K2(NO2)(NO3) (P1), (01-1) facet; DFT-r2SCAN (remark: may be polar); surface energy: 0.17 J m⁻²
(102)-oriented In2SnS surface (I-42d); r2SCAN+rVV10; surface energy: 0.57 J m⁻²
(010)-oriented SrSc4Si5O17 surface (P21/m); DFT-r2SCAN; surface energy: 1.33 J m⁻²
(100)-oriented LiCuZrTe3 surface (C2/m); DFT-r2SCAN; surface energy: 0.19 J m⁻²